Computed values

## Li₂SiO₃ (Cmc2₁)
rigid-ion Morse (force field) results
unit cell volume: 240.4 Å³
number of formula units Z: 4
volume per atom: 10.02 Å³

## ZnCd₄Se₂Te₃ (R3m)
SG4 results
unit cell volume (hexagonal axes): 916.3 Å³
number of atoms in the cell: 30

## Ni₂RhSc₃Ge₃ (Amm2)
SevenNet-l3i5 (machine-learned potential) results
unit cell volume (Z = 2): 284.6 Å³

## ZnRh₂Y₂ (C2/c)
PET-OMat-S (machine-learned potential) results
unit cell volume: 405.1 Å³
number of formula units Z: 4

## GaNH2 (R3m)
r²SCAN+D4 results
unit cell volume (hexagonal axes, Z = 3): 122.7 Å³

## KMg4P3 (R-3m)
PET-MAD-S 1.6 (machine-learned potential) results
unit cell volume (hexagonal axes): 557.5 Å³
number of atoms in the cell: 24

## B2 TlCa
PBE+D3(BJ) results
unit cell volume (Z = 1): 56.33 Å³

## Mg₂BaSeS₂ (Immm)
GGA-PBEsol results
unit cell volume: 282.5 Å³
number of formula units Z: 2

## Cs₂GeF₆ (Fm-3m)
PET-MAD-S 1.6 (machine-learned potential) results
unit cell volume: 723.2 Å³
number of formula units Z: 4
volume per atom: 20.09 Å³

## LaLi₂ (Fd-3m)
r2SCAN meta-GGA results
unit cell volume (Z = 8): 641.0 Å³

## wurtzite BP
MACE-MPA-0 (machine-learned potential) results
unit cell volume (4 atoms): 47.14 Å³

## Al₅Mn₃ (I-42d)
r2SCAN meta-GGA results
unit cell volume: 453.8 Å³
number of atoms in the cell: 32
volume per atom: 14.18 Å³

## Ga₂In₃Sb₂As₃ (Cm)
MACE-MPA-0 (machine-learned potential) results
unit cell volume: 593.0 Å³
number of formula units Z: 2

## Sr₂OTe (P4/nmm)
HSEsol results
unit cell volume: 210.1 Å³
number of formula units Z: 2

## δ-Ni₃Sb
GGA-PBEsol results
unit cell volume: 99.20 Å³
number of atoms in the cell: 8

## Cs₄OI₂ (I4/mmm)
GGA-PBE results
unit cell volume: 691.0 Å³
number of formula units Z: 2

## Ga₃InAs₃N (Pm)
PET-MAD-S 1.6 (machine-learned potential) results
unit cell volume: 166.0 Å³
number of atoms in the cell: 8
volume per atom: 20.75 Å³

## Pd₂Th (I4/mmm)
r²SCAN+rVV10 results
unit cell volume (12 atoms): 247.7 Å³
volume per atom: 20.64 Å³

## Be₃HfB₂ (P6/mmm)
GGA-PBE results
unit cell volume (Z = 1): 54.36 Å³

## ZnSr₂Ba₂ (I4/mmm)
PET-MAD-S 1.6 (machine-learned potential) results
unit cell volume (10 atoms): 481.3 Å³
volume per atom: 48.13 Å³

## Ag6Mo10O33 (P-1)
BLYP results
remark: it relaxed far from the starting structure
unit cell volume: 800.7 Å³
number of formula units Z: 1
volume per atom: 16.34 Å³

## Cd₂Ag₃CuGe₂Te₈ (C2)
r2SCAN meta-GGA results
unit cell volume (Z = 2): 995.7 Å³
volume per atom: 31.12 Å³

## NiBaP₂O₇ (P-1)
r²SCAN+U results
unit cell volume: 285.8 Å³
number of formula units Z: 2

## AgLiO₂ (C2/m)
r²SCAN+rVV10 results
unit cell volume (Z = 2): 84.80 Å³

## GaS (R-3m)
SevenNet-0+D3(BJ) (machine-learned potential) results
unit cell volume (hexagonal axes): 259.9 Å³
number of atoms in the cell: 12

## TlI (Fm-3m)
r²SCAN+rVV10 results
unit cell volume (Z = 4): 336.1 Å³
volume per atom: 42.01 Å³

## Hg8SeTe7 (R3m)
r2SCAN meta-GGA results
unit cell volume (hexagonal axes): 1671 Å³
number of formula units Z: 3

## Co₃W₂Si (Cmcm)
r2SCAN meta-GGA results
unit cell volume: 285.4 Å³
number of formula units Z: 4

## TiAg₂Rb₂Se₄ (C222)
GGA-PBEsol results
unit cell volume (Z = 2): 500.2 Å³

## BiLiS₂ (R-3m)
r2SCAN meta-GGA results
unit cell volume (hexagonal axes): 335.8 Å³
number of atoms in the cell: 12

## GaZn₃AgS₅ (P1)
r2SCAN meta-GGA results
unit cell volume: 407.2 Å³
number of atoms in the cell: 20

## WC-type MoC
GGA-PBEsol results
unit cell volume (2 atoms): 20.35 Å³